DFT results

crystal  space group  system  theory  result
BaSr5Si2O10  Fmm2  -3.6% biaxial strain in the (001) plane, other dimensions held  r²SCAN  ⟨d_NN⟩ 1.999 Å; minimum first-shell distance around Si 1.614 Å; first-shell Si bond distance (max.) 1.627 Å
Ta2Te4O13  #2  -  r²SCAN  number of electrons in occupied 5d states per Ta atom 2.3; centre of gravity of the occupied Ta 5d states with respect to the top of the valence band -4.16 eV; number of electrons in occupied 5s states per Te atom 1.4; centre of gravity of the occupied Te 5s states with respect to the top of the valence band -8.03 eV; number of electrons in occupied 5p states per Te atom 1.8; centre of gravity of the occupied Te 5p states with respect to the top of the valence band -4.47 eV
Al2CS  Pm  -  r²SCAN  bulk modulus B_0 120 GPa
Ti3Ni2Pd  P4/mmm  -  r²SCAN  mean interband ε″ (800–2500 nm) 48